{"formula": "EuTl2", "sg": "P6_3/mmc", "xc": "DFT-PBEsol", "bulk resistivity at room temperature [μΩ·cm]": 55.0}
{"formula": "tricopper arsenide (Cu3As)", "sg": "P-3m1", "xc": "DFT-r2SCAN", "shortest Cu–Cu bond length [angstrom]": 2.39, "minimum copper–arsenic bond distance d_min [angstrom]": 2.41}
{"formula": "palladium sulfate (PdSO4)", "sg": "C2/c", "xc": "DFT-r2SCAN", "frequency-pressure slope of the highest phonon mode [cm-1/GPa]": 0.6, "mode Grüneisen parameter γ(ω_max)": 0.01, "minimum of −∂ln ωi/∂ln V over modes with ωi ≥ 50 cm-1": -1.6, "bulk modulus [GPa]": 18}
{"formula": "MgNb2Rh3Bi3", "sg": "Cc", "xc": "DFT-r2SCAN", "K0 [GPa]": 131}
{"formula": "ZnBeO2", "sg": "I-42d", "xc": "r2SCAN shifted to the HSE06 gap", "ordinary index no at 589 nm (E ⊥ c)": 1.85, "n (E ∥ c, λ = 589 nm)": 1.83}
{"formula": "Cs2CaCl2I2", "sg": "I4/mmm", "xc": "DFT-PBEsol", "⟨ε∞⟩": 3.118, "n∞ (orientational average)": 1.766, "linear birefringence (e-ray index minus o-ray index)": 0.024}
{"formula": "LaPt2Al2", "sg": "P4/mmm", "case": "on the lattice of LaPt2Zn2", "xc": "DFT-r2SCAN", "ρ0λ along c [10⁻¹⁶ Ω m²]": 22.18}
{"formula": "Rb2HgGeSe4", "sg": "I-4", "xc": "N12-SX", "computed E_gap [eV]": 1.91}
{"formula": "KMgCoH6", "sg": "P312", "xc": "DFT-r2SCAN", "K0 [GPa]": 34}
{"formula": "TaNbAgS4", "sg": "P3m1", "case": "isolated sheet, number of layers: 1", "xc": "MS-PBEl", "computed E_gap [eV]": 0.00}
{"formula": "In3GaAs4", "sg": "Pmm2", "xc": "PBEsol+D3(BJ)", "computed ε(lowest unoccupied) − ε(highest occupied) [eV]": 0.035}
{"formula": "Li3PdGa3O8", "sg": "R-3m", "xc": "DFT-r2SCAN", "n(Pd 4d) per atom summed over filled states": 7.9, "occupied Pd 4d band centre relative to the VBM [eV]": -3.42, "n(Ga 4s) per atom summed over filled states": 0.5, "occupied Ga 4s band centre relative to the VBM [eV]": -5.42, "n(Ga 4p) per atom summed over filled states": 0.7, "occupied Ga 4p band centre relative to the VBM [eV]": -3.70}
{"formula": "Hf3Zn2Al", "sg": "P4/mmm", "xc": "DFT-r2SCAN", "ΔHf [eV atom⁻¹]": -0.26}
{"formula": "strontium orthostannate (Sr2SnO4)", "sg": "Cmce", "case": "Nb_Sn, site fraction 1/4", "xc": "DFT-r2SCAN", "net spin magnetisation per cell [Bohr magnetons]": 1}
{"formula": "BaPt2SnBi", "sg": "P21/m", "xc": "r2SCAN+rVV10", "ΔHf [eV atom⁻¹]": -0.78}
{"formula": "Tl3Sc(PO4)2", "sg": "P-3m1", "xc": "DFT-r2SCAN", "energy separation between the two highest valence bands [eV]": 0.00}
{"formula": "LaMg3As3", "sg": "P6_3/mmc", "xc": "r2SCAN+rVV10", "remark": "has imaginary modes; without LO-TO splitting", "maximum zone-center phonon frequency (no LO-TO splitting) [cm-1]": 358}
{"formula": "Ba2UNiO6", "sg": "Fm-3m", "xc": "DFT-PBEsol", "ΔHf [eV atom⁻¹]": -2.68}
{"formula": "B19 VPt", "xc": "DFT-r2SCAN", "density of states N(E) averaged over approximately EF ± 0.2 eV [states/eV per atom]": 0.944, "Fermi-surface average of vF [10⁵ m/s]": 3.403, "direction-averaged ωp [eV]": 5.184, "(ρλ)_avg over directions [10⁻¹⁶ Ω m²]": 7.782}
{"formula": "orthorhombic magnesium silicon nitride", "xc": "DFT-r2SCAN", "elastic tensor component C11 [GPa]": 332, "elastic tensor component C12 [GPa]": 151, "elastic tensor component C13 [GPa]": 76.0, "elastic tensor component C22 [GPa]": 321, "elastic tensor component C23 [GPa]": 117, "elastic tensor component C33 [GPa]": 340}
{"formula": "C12H12O6P2Pb", "sg": "C2/c", "xc": "r2SCAN+rVV10", "formation energy relative to the convex hull [meV/atom]": 120, "E_coh [eV atom⁻¹]": 5.08, "calculated density [g/cm^3]": 2.51, "formation energy with SOC [eV atom⁻¹]": -0.591}
{"formula": "Pd4AuIn", "sg": "C2/m", "case": "external pressure of 12 GPa", "xc": "DFT-HSE06", "density of states N(E) averaged over approximately EF ± 0.2 eV [states/eV per atom]": 0.279}
{"formula": "Zn3Al5 (100)", "sg": "P4/mmm", "case": "terminated by a half-occupied layer of Zn2Al2, with ZnAl3 beneath", "xc": "DFT-r2SCAN", "outward displacement of the outermost Zn atoms relative to the slab centre [angstrom]": -0.30, "outward displacement of the outermost Al atoms relative to the slab centre [angstrom]": -0.03}
{"formula": "LaAu2", "sg": "Imma", "case": "(110) surface, 9.8 Å film", "xc": "HSE12s", "remark": "doubtful: it includes the strain energy of another functional's geometry", "surface formation energy [J m-2]": 0.96}